{"formula": "GeSb2Te4", "sg": "I-4m2", "xc": "SevenNet-l3i5 (machine-learned potential)", "cell volume V [Å³]": 453.9, "number of formula units Z": 2, "volume per atom [Å³]": 32.42}